crystal & symmetry & system & theory & remark & result \\
\hline
ZrTi3CrMn3Fe4 & Pm & (001) surface & r2SCAN & - & γ$_{surf}$ 2.52 J/m² \\
wolframite-type gallium tantalate & #13 & -2.4% biaxial strain in the (001) plane & r2SCAN & - & E(ε) − E(0) 15.60 meV/atom; average in-plane stress (σ$_{xx}$ + σ$_{yy}$)/2 (tensile > 0) -10.18 GPa \\
SrGe$_{2}$O$_{5}$ & #15 & - & r2SCAN & - & band gap pressure coefficient 69.7 meV/GPa; calculated change in band gap per unit volumetric strain -9.51 eV; calculated dE_g^dir/d ln V -9.16 eV; bulk modulus under hydrostatic loading 136 GPa \\
NbAsO$_{4}$ & #2 & - & r2SCAN & - & r2SCAN gap without SOC 2.61 eV \\
VMn$_{2}$GaO$_{6}$ & #146 & +1.6% biaxial strain in the (0001) plane, other dimensions held & HSE06 & - & net magnetization 1.00 Bohr magnetons per atom \\
Ga$_{6}$NP$_{3}$As$_{2}$ & #6 & neutral arsenic vacancy (V$_{\mathrm{As}}$) (site 1 of 2), 24-atom cell & M05 & doubtful & net spin magnetic moment per cell 0.000 μ_B; largest local magnetic moment (spin contribution) 0.000 μ_B \\
RuP$_{3}$ & #2 & - & r2SCAN & - & average on-site force constant of Ru 339 N/m; average on-site force constant of P 256 N/m \\
Ti$_{2}$VCN$_{2}$ & #107 & substitutional boron impurity at the carbon site (B$_{\mathrm{C}}$), 1 in 5 & PBEsol+DMFT & - & long-time d-shell moment in the paramagnet (maximum over sites) 0.865 μ_B; maximum short-time (τ = 0) d-shell moment 1.961 μ_B \\
Mg$_{5}$Zn & #123 & - & r2SCAN & - & avg. Bader charge (Mg) 0.38 e; avg. Bader charge (Zn) -1.92 e \\
TaPd2 & Immm & - & r2SCAN & - & phonon contribution to the Helmholtz free energy (T = 50 K) 25 meV/atom; phonon contribution to the Helmholtz free energy (T = 100 K) 21 meV/atom; phonon contribution to the Helmholtz free energy (T = 200 K) 0.0 meV/atom; phonon contribution to the Helmholtz free energy (T = 298 K) -33 meV/atom; phonon contribution to the Helmholtz free energy (T = 600 K) -178 meV/atom; phonon contribution to the Helmholtz free energy (T = 1000 K) -429 meV/atom \\
Cs2ZnCrS4 & Fddd & - & r2SCAN+rVV10 shifted to the HSE06 gap & - & n(0) 2.11; optical permittivity ε$_{opt}$ 4.44; optical constant n at 589 nm 2.28; birefringence in the long-wavelength limit 0.163; Δn at 589 nm 0.197; lowest photon energy with direct absorption coefficient α$_{dir}$ ≥ 1 μm⁻¹ 2.46 eV \\
CaRuRhC$_{2}$ & #119 & - & r2SCAN & - & 400–700 nm absorption cross section per volume of a sphere in water in the small-particle limit 14 μm²/μm³; 700–1350 nm absorption cross section per volume of a sphere in water in the small-particle limit 8.0 μm²/μm³ \\
LaNi2Ga & R-3m & - & r2SCAN & - & EFG V$_{zz}$ (La) -10.7 ×10²¹ V/m²; (V$_{xx}$ − V$_{yy}$)/V$_{zz}$ at the La site 0.00; unsigned quadrupole coupling constant (QCC) of La 53.5 MHz; max. NQR freq. (La) 11.5 MHz; EFG V$_{zz}$ (Ni) 5.62 ×10²¹ V/m²; (V$_{xx}$ − V$_{yy}$)/V$_{zz}$ at the Ni site 0.00 \\
Mg$_{4}$Pd$_{2}$AgAu & #166 & - & r2SCAN & - & bare intraband plasma frequency ħω_p 7.75 eV; minimum Drude plasma frequency over polarization directions 7.67 eV; first (lowest) plasmon energy 13.91 eV; quasi-static Q$_{LSPR}$ (−ε$_{1}$/ε$_{2}$) at 633 nm 2.1; solar absorptance α$_{s}$ (opaque) 19 %; luminous transmittance of a 10 nm thick film 41 % \\
SrY2Zn6 & P6/mmm & - & r2SCAN & - & density of states at the Fermi energy 0.81 per eV per atom \\
FeAsS & P21/c & - & r2SCAN & - & optical permittivity ε$_{opt}$ 21.1; lattice contribution to the permittivity ε$_{latt}$ 9.37; optical index n 4.59; Δn 0.133; reflectance in the transparent region below the gap 0.412; high-frequency polarizability α$_{∞}$ 8.86 Å³ per formula unit \\